Calculated properties

* tetragonal diarsenic pentoxide, CB electrons: HSE06 + SOC Seebeck coefficient at 600 K (doping 1e+18 per cm³) -461 μV/K, Seebeck coefficient at 600 K (doping 1e+19 per cm³) -267 μV/K, Seebeck coefficient at 600 K (doping 1e+20 per cm³) -102 μV/K
* OsPdBi [F-43m]: PET-OMat-S (machine-learned potential) bulk modulus 131 GPa
* spinel nickel orthogermanate: GW (G0W0@r2SCAN) quasiparticle weight at valence top 0.72, quasiparticle weight at conduction bottom 0.81
* Y4IrIn3 [P4/mmm]: DFT-r2SCAN hydrostatic bulk modulus 71.1 GPa
* Sr2Pb2YCu3O8 [Pmna]: r2SCAN+U electrons per atom (filled shells, Pb 6s) 1.7, band centre from the valence band top (filled shells, Pb 6s) -6.42 eV, electrons per atom (filled shells, Pb 6p) 1.3, band centre from the valence band top (filled shells, Pb 6p) -3.14 eV, electrons per atom (filled shells, Y 4d) 1.2, band centre from the valence band top (filled shells, Y 4d) -3.56 eV
* double perovskite lanthanum zinc titanate, (001) face, terminated by half a layer of La2O2, with 2 O, ZnTi, 2 O and La2O2 beneath: DFT-r2SCAN surface energy 1.84 J/m2
* CuAu7 [Fm-3m]: DFT-r2SCAN shear modulus 23.4 GPa, Young's modulus 67.0 GPa, Poisson ratio 0.43, density 17.7 g/cm³, hydrostatic bulk modulus 155 GPa, universal anisotropy index 1.0
* Hf2Sn [Cmmm]: DFT-PBEsol lowest optical phonon at the zone centre (negative if imaginary) 86.37 cm⁻¹
* La4O4S3 [Amm2]: r2SCAN+rVV10 formation energy -3.19 eV/atom
* Mg2Pd3Au3 [Pmm2], 1/1 superlattice: DFT-HSE06 density of states within about 0.4 eV of the Fermi level 0.240 states/eV per atom
* Sr5As4 [Cmce], (001) surface: r2SCAN+rVV10 surface ionization energy 2.64 eV
* La2Ni4IrGe3 [P-4m2], 193Ir Mössbauer spectrum: DFT-r2SCAN isomer shift against Ir metal (Ir) 1.05 mm/s